DFT results

## trigonal Zn2AuSc3 in P-3m1, no. 164
r2SCAN results
interband part of Im ε(ω) at a photon energy of 0.5 eV: 59
interband part of Im ε(ω) at a photon energy of 0.75 eV: 23
interband part of Im ε(ω) at a photon energy of 1 eV: 12
interband part of Im ε(ω) at a photon energy of 1.25 eV: 12
interband part of Im ε(ω) at a photon energy of 1.5 eV: 15
interband part of Im ε(ω) at a photon energy of 2 eV: 13